When CoRh2Zn (#123) is calculated with r2SCAN, the on-site magnetic moment m_Co is 2.45 μ_B and the on-site magnetic moment m_Rh is 0.76 μ_B.
We ran r2SCAN with HSE06 band edges on the Sm_i defect in rhombohedral samarium oxyfluoride (in the growth limit that most favours this defect) and found that its defect formation energy of the +3 charge state for EF at the valence band edge is -8.02 eV, its defect formation energy of the +2 charge state for EF at the valence band edge is -4.29 eV, its defect formation energy of the 0 charge state for EF at the valence band edge is 4.78 eV and its defect formation energy of the -1 charge state for EF at the valence band edge is 10.13 eV.